Simulation summary

[r2SCAN with HSE06 band edges] BaZnBO3F (space group #174), Li_Zn, growth conditions most conducive to defect formation (remark: further charges may be stable): formation energy with Fermi level in mid gap = 0.34 eV
[BEEF-vdW] InGeTe2 (space group #166), (0001)-plane biaxial strain: +3%: volume = 30.9 Å³/atom